Calculated properties

* trigonal Cd3 S6 Te2 Zn5 (P3m1): PET-OMAD-S (machine-learned potential) conventional cell volume 374.1 Å³, number of formula units Z 1
* monoclinic Hf2 N4 Ti1 Zr1 (P2/m): PBE cell volume V 90.83 Å³, number of formula units Z 1, volume per atom 11.35 Å³
* triclinic Ag1 Ga1 Mg1 S1 Se2 (P1): PET-OMat-S (machine-learned potential) cell volume (12 atoms) 299.5 Å³, volume per atom 24.95 Å³
* hexagonal B8 Cd1 Ta3 (P6/mmm): PET-OMat-S (machine-learned potential) unit cell volume 125.5 Å³, number of formula units Z 1, volume per atom 10.46 Å³